Task: estimate the r²SCAN result for Chevrel-phase Mo3S4.
Answer: phonon entropy S_ph(50 K) 11.9 J/(mol K), phonon entropy S_ph(100 K) 44.8 J/(mol K), phonon entropy S_ph(200 K) 117.6 J/(mol K), phonon entropy S_ph(298 K) 175.0 J/(mol K), phonon entropy S_ph(600 K) 288.4 J/(mol K) and phonon entropy S_ph(1000 K) 375.9 J/(mol K)

Task: estimate the r²SCAN result for Hf3Zn3Al [Imm2].
Answer: E_hull 36 meV atom⁻¹, cohesive energy 4.17 eV per atom, density of states at the Fermi energy 0.57 per eV per atom, γ_bare 9.38 mJ/(mol K²), D_calc 10.19 g/cm³ and formation energy with SOC -0.301 eV per atom

Task: estimate the r²SCAN result for LaY14In [Amm2].
Answer: E_hull 66 meV atom⁻¹, cohesive energy 4.03 eV per atom, density of states at the Fermi energy 0.89 per eV per atom, γ_bare 33.4 mJ/(mol K²) and D_calc 4.74 g/cm³

Q: What does r²SCAN give for LaRh4In6 [I-42m]?
A: The E_hull is 66 meV atom⁻¹, the cohesive energy is 4.18 eV per atom, the density of states at the Fermi energy is 0.52 per eV per atom, the γ_bare is 13.4 mJ/(mol K²) and the D_calc is 8.63 g/cm³.

Q: What does PBEsol+DMFT give for AgTaWMo [Pm]?
A: The electronic specific heat coefficient is 8.020 mJ/(mol K²).

Q: What does r2SCAN+rVV10 give for Sr4Pd3Bi8 [P-4m2]?
A: The E_hull is 72 meV atom⁻¹, the cohesive energy is 3.38 eV per atom, the density of states at the Fermi energy is 0.59 per eV per atom, the γ_bare is 20.7 mJ/(mol K²), the D_calc is 8.68 g/cm³ and the formation energy with SOC is -0.612 eV per atom.

Q: What does r²SCAN give for Ba3Ga2Al4 [C2/m]?
A: The E_hull is 44 meV atom⁻¹, the cohesive energy is 3.27 eV per atom, the density of states at the Fermi energy is 0.52 per eV per atom, the γ_bare is 11.07 mJ/(mol K²) and the D_calc is 4.19 g/cm³.

Q: What does r²SCAN give for NbCo3 [R-3m]?
A: The E_hull is 42 meV atom⁻¹, the cohesive energy is 5.17 eV per atom, the density of states at the Fermi energy is 0.69 per eV per atom, the γ_bare is 6.48 mJ/(mol K²) and the D_calc is 9.43 g/cm³.

Task: estimate the r2SCAN+rVV10 result for Ca4YTe5 [I4/mmm].
Answer: E_hull 15 meV atom⁻¹, cohesive energy 4.41 eV per atom, density of states at the Fermi energy 0.19 per eV per atom, γ_bare 4.4 mJ/(mol K²), D_calc 4.74 g/cm³ and formation energy with SOC -1.832 eV per atom

Q: What does r²SCAN give for Pd4Pt3Sn [C2/m]?
A: The E_hull is 31 meV atom⁻¹, the cohesive energy is 4.83 eV per atom, the density of states at the Fermi energy is 0.83 per eV per atom, the γ_bare is 15.60 mJ/(mol K²), the D_calc is 15.07 g/cm³ and the formation energy with SOC is -0.233 eV per atom.

Q: What does PBEsol+DMFT give for ZrCo2P2 [P-3m1] ([11-20] axis strained by +3%, remaining dimensions unchanged)?
A: The electronic specific heat coefficient is 14.810 mJ/(mol K²).

Q: What does PBEsol+DMFT give for CsCl-type ruthenium monosilicide (RuSi) [Pm-3m]?
A: The electronic specific heat coefficient is 0.518 mJ/(mol K²).

Task: estimate the r²SCAN result for ScRhPd2 [P4/mmm].
Answer: E_hull 66 meV atom⁻¹, cohesive energy 5.14 eV per atom, density of states at the Fermi energy 1.03 per eV per atom, γ_bare 9.68 mJ/(mol K²) and D_calc 9.74 g/cm³

Task: estimate the GGA-PBEsol result for Sc2PAs [R-3m].
Answer: third-law entropy at 298.15 K 105.44 J/(mol K)

Task: estimate the r2SCAN+rVV10 result for PtP2S6 [C2].
Answer: phonon entropy S_ph(50 K) 19.8 J/(mol K), phonon entropy S_ph(100 K) 63.9 J/(mol K), phonon entropy S_ph(200 K) 152.1 J/(mol K), phonon entropy S_ph(298 K) 221.4 J/(mol K), phonon entropy S_ph(600 K) 363.6 J/(mol K) and phonon entropy S_ph(1000 K) 474.3 J/(mol K)

Q: What does r²SCAN give for Pd8Al21 [I41/a]?
A: The E_hull is 0.0 meV atom⁻¹, the cohesive energy is 4.29 eV per atom, the density of states at the Fermi energy is 0.23 per eV per atom, the γ_bare is 16.0 mJ/(mol K²) and the D_calc is 5.23 g/cm³.